- NbVTi4Si2C8 [Pm]: r2SCAN+rVV10 theoretical band gap 0.0 eV
- CuHgInTe3 [Cm]: HSE06 with spin–orbit coupling undoped Seebeck coefficient (third, 300 K) -518 μV/K, undoped Seebeck coefficient (third, 600 K) -259 μV/K, undoped Seebeck coefficient (third, 900 K) -179 μV/K
- Ni4Cu [I4/m]: DFT (r2SCAN) nearest neighbours (Ni–Ni) 2.45 Å, nearest neighbours (Ni–Cu) 2.47 Å
- Tl2PbMo2O8 [R-3m]: DFT (r2SCAN) field gradient Vzz (Tl) -13.0 ×10²¹ V/m², field gradient's asymmetry (Tl) 0.00, field gradient Vzz (Pb) -18.2 ×10²¹ V/m², field gradient's asymmetry (Pb) 0.00, field gradient Vzz (Mo) 3.83 ×10²¹ V/m², field gradient's asymmetry (Mo) 0.00
- NaAgF4(001) slab [I4/mcm], top layer a half layer of Na, then 2 F, from the bulk band edges: DFT (r2SCAN) surface electron affinity 4.8 eV
- Rb3SrCr2Cl9 [P-3m1]: r2SCAN+U+rVV10 site moments (Cr) 3.54 μB
- YHfPt4Si2 [P-6m2]: DFT (LDA) energy of formation -1.1 eV/atom
- AuSbO4 [C2/c]: hybrid DFT (HSE06) theoretical band gap 3.8 eV
- W(110) on Sc2O3(110) (bixbyite structure): r2SCAN+rVV10 spacing 1.78 Å
- Ba2YTaO6(110) slab [I4/m]: DFT (r2SCAN) surface energy 1.1 J/m2
- Ca3Fe2W2O12 [R3m]: hybrid DFT (HSE06) theoretical least direct gap 3.04 eV, theoretical band gap with spin-orbit coupling 2.93 eV
- RbTi2Br9 [P2/c], Nb_Ti, in equilibrium with the host's decomposition products: r2SCAN+rVV10 with HSE06 band edges formation energy with Fermi level in mid gap 0.19 eV
- Ce3Si6N11 [P4bm]: DFT (r2SCAN) other spins edge below the valence band top 1.97 eV, other spins edge above the conduction band bottom 0.60 eV
- Mg2ZnO3 [P4/nmm], uniaxially strained by +1.5% along [100]: DFT (PBEsol) volume 10 Å³/atom
- P4_2/mnm MgF2(101) on R3m MoS2(0001): r2SCAN+rVV10 work of separation 0.29 J/m², shortest distance across 2.96 Å, interface dipole 0.13 eV
- elpasolite Cs2NaBiCl6, holes: r2SCAN with spin–orbit coupling Seebeck coefficient at 300 K (doping 1e+18 per cm³) 730 μV/K, Seebeck coefficient at 300 K (doping 1e+19 per cm³) 531 μV/K, Seebeck coefficient at 300 K (doping 1e+20 per cm³) 332 μV/K, Seebeck coefficient at 300 K (doping 1e+21 per cm³) 128 μV/K
- monazite-type LaVO4: the study of doping limits (r2SCAN, against HSE06's band edges) p-type doping limit above the valence-band top 1.74 eV, n-type doping limit below the conduction-band bottom 0.03 eV
- GeSiO4 [Fdd2]: DFT (r2SCAN) volume 15 Å³/atom
- anti-Ruddlesden–Popper Ba4As2O [I4/mmm], (101) surface, ending in half a plane of BaO over Ba: r2SCAN+rVV10 outer atoms move out from slab middle (Ba) -0.02 Å, outer atoms move out from slab middle (O) -0.15 Å
- Sr2InGaS5 [Cmc2_1], electrons: r2SCAN with spin–orbit coupling highest power factor over relaxation time (300 K) 5.4 ×10¹⁰ W/(m K² s), highest power factor over relaxation time (600 K) 16 ×10¹⁰ W/(m K² s), highest power factor over relaxation time (900 K) 28 ×10¹⁰ W/(m K² s)
- CoNiPd3 [P2_1/m]: r2SCAN with spin–orbit coupling spin magnetisation 0.67 T
- InGa7Sn2 [Cmmm]: DFT (r2SCAN) volume 22 Å³/atom
- BaMg2O3 [Immm]: strained cells' stresses (r2SCAN) longitudinal modulus, as AMSET was given it 208 GPa
- Ba2P7Cl [P2_1/m]: r2SCAN with spin–orbit coupling undoped Seebeck coefficient with scattering by density of states (900 K) -104 μV/K
- PbMnPa2O8 [Cmmm]: r2SCAN shifted to the HSE06 gap theoretical onset above band gap 0.60 eV, onset of direct absorption at 10 per μm 2.71 eV, direct absorption at 589 nm 0.082 per μm, efficiency of an ideal solar cell 0.5 μm thick by direct absorption 10.3 %
- LiNdTiO4 [P4/nmm], for T = 600 K: DFT (r2SCAN) frequency below which heat is carried in 100 nm grains (50%) 142 cm-1, frequency below which heat is carried in 100 nm grains (90%) 443 cm-1
- Y2PdZn2 [C2/m]: DFT (r2SCAN) bulk modulus 79 GPa
- Y4RuCd [F-43m]: DFT (r2SCAN) bulk modulus 61 GPa
- Nb5S2 [I4/mmm]: r2SCAN+rVV10 (remark: metallic, and in good metals electrons carry most of the heat) bulk over shear modulus 3.18, longitudinal sound speed 4.63 km/s, transverse sound speed 2.18 km/s, mean sound speed 2.45 km/s, Debye temperature 283 K, minimum lattice thermal conductivity 0.75 W/(m K)
- C16H13Cl [P-1]: r2SCAN+rVV10 volume 10 Å³/atom
- Mg8In2Ga [C2/m]: DFT (r2SCAN) mean interband ε2 from 800 to 2500 nm 68
- I-43m Li3NbO4(110) deposited on R-3m RbLaSe2(10-11): r2SCAN+rVV10 with HSE06 band edges valence offset (film less substrate) -2.02 eV, conduction offset (film less substrate) 0.60 eV